{"formula": "InFeCu₂Se₄", "sg": "No. 121", "case": "at a temperature of 300 K", "xc": "DFT-r2SCAN", "median MFP of heat-carrying phonons [nm]": 220, "median v_g of heat-carrying phonons [km s⁻¹]": 2.1, "thermal-conductivity-weighted median phonon lifetime [ps]": 90}
{"formula": "Ca₅SrS₆", "sg": "No. 12", "case": "at a temperature of 600 K", "xc": "DFT-r2SCAN", "median MFP of heat-carrying phonons [nm]": 21, "median v_g of heat-carrying phonons [km s⁻¹]": 3.3, "thermal-conductivity-weighted median phonon lifetime [ps]": 6.2}
{"formula": "PtBa₆S₅", "sg": "No. 12", "case": "at a temperature of 600 K", "xc": "r2SCAN+rVV10", "median MFP of heat-carrying phonons [nm]": 36, "median v_g of heat-carrying phonons [km s⁻¹]": 1.8, "thermal-conductivity-weighted median phonon lifetime [ps]": 17}
{"formula": "TiZrCuO₅", "sg": "No. 19", "case": "at a temperature of 600 K", "xc": "DFT-r2SCAN", "median MFP of heat-carrying phonons [nm]": 8.8, "median v_g of heat-carrying phonons [km s⁻¹]": 3.2, "thermal-conductivity-weighted median phonon lifetime [ps]": 2.8}
{"formula": "MnMg₄Te₄Se", "sg": "No. 82", "case": "at a temperature of 300 K", "xc": "r2SCAN+rVV10", "median MFP of heat-carrying phonons [nm]": 190, "median v_g of heat-carrying phonons [km s⁻¹]": 2.1, "thermal-conductivity-weighted median phonon lifetime [ps]": 86}
{"formula": "Ag2ZnGeS4", "sg": "Pmn21", "case": "at 300 K", "xc": "DFT-r2SCAN", "median MFP of heat-carrying phonons [nm]": 32, "median v_g of heat-carrying phonons [km s⁻¹]": 1.7, "thermal-conductivity-weighted median phonon lifetime [ps]": 14}
{"formula": "RhBiS", "sg": "No. 198", "case": "at a temperature of 600 K", "xc": "DFT-r2SCAN", "median MFP of heat-carrying phonons [nm]": 170, "median v_g of heat-carrying phonons [km s⁻¹]": 2.3, "thermal-conductivity-weighted median phonon lifetime [ps]": 66}
{"formula": "PtMnSrO₆", "sg": "No. 149", "case": "at a temperature of 600 K", "xc": "DFT-r2SCAN", "median MFP of heat-carrying phonons [nm]": 9.6, "median v_g of heat-carrying phonons [km s⁻¹]": 2.4, "thermal-conductivity-weighted median phonon lifetime [ps]": 4.2}
{"formula": "W₂NiMgO₈", "sg": "No. 1", "case": "at a temperature of 300 K", "xc": "r2SCAN+U", "median MFP of heat-carrying phonons [nm]": 38, "median v_g of heat-carrying phonons [km s⁻¹]": 2.7, "thermal-conductivity-weighted median phonon lifetime [ps]": 12}
{"formula": "Ac4O2S3F2", "sg": "P-3m1", "case": "at 300 K", "xc": "DFT-r2SCAN", "median MFP of heat-carrying phonons [nm]": 24, "median v_g of heat-carrying phonons [km s⁻¹]": 2.2, "thermal-conductivity-weighted median phonon lifetime [ps]": 12}
{"formula": "PtPd₂MgO₆", "sg": "No. 65", "case": "at a temperature of 600 K", "xc": "DFT-r2SCAN", "median MFP of heat-carrying phonons [nm]": 42, "median v_g of heat-carrying phonons [km s⁻¹]": 3.2, "thermal-conductivity-weighted median phonon lifetime [ps]": 12}
{"formula": "PtCuTeO₆", "sg": "No. 15", "case": "at a temperature of 600 K", "xc": "DFT-r2SCAN", "median MFP of heat-carrying phonons [nm]": 18, "median v_g of heat-carrying phonons [km s⁻¹]": 2.8, "thermal-conductivity-weighted median phonon lifetime [ps]": 5.8}
{"formula": "Ag3NbTe2Se2", "sg": "Cmm2", "case": "at 300 K", "xc": "r2SCAN+rVV10", "median MFP of heat-carrying phonons [nm]": 68, "median v_g of heat-carrying phonons [km s⁻¹]": 1.2, "thermal-conductivity-weighted median phonon lifetime [ps]": 46}
{"formula": "WIn₆O₁₂", "sg": "No. 148", "case": "at a temperature of 300 K", "xc": "DFT-r2SCAN", "median MFP of heat-carrying phonons [nm]": 37, "median v_g of heat-carrying phonons [km s⁻¹]": 2.9, "thermal-conductivity-weighted median phonon lifetime [ps]": 11}
{"formula": "Ca2FeNbO6", "sg": "P21/c", "case": "at 600 K", "xc": "r2SCAN+U", "median MFP of heat-carrying phonons [nm]": 11, "median v_g of heat-carrying phonons [km s⁻¹]": 3.7, "thermal-conductivity-weighted median phonon lifetime [ps]": 2.4}